{"formula": "fluorite-type lutetium dihydride", "xc": "DFT-r2SCAN", "min. optical phonon freq. at Γ (imag. as negative) [cm^-1]": 975.6, "electron-phonon mass enhancement parameter λ": 0.335, "electronic mean free path ℓ at 300 K [nm]": 10.01}
{"formula": "trigonal CaAl2Ge2", "sg": "No. 164", "xc": "DFT-PBEsol", "ρ_0 × λ (∥ c) [10⁻¹⁶ Ω m²]": 92.83}